First-principles data

monoclinic Tl2NiTiO6 (P2_1/c, #14), double counting: following, bands: r2scan, kelvin: 600, wavelength: 633 by r²SCAN+DMFT at 600 K with no U on the anions, paramagnetic, at long wavelengths => static electronic refractive index (DFT+DMFT) 2.93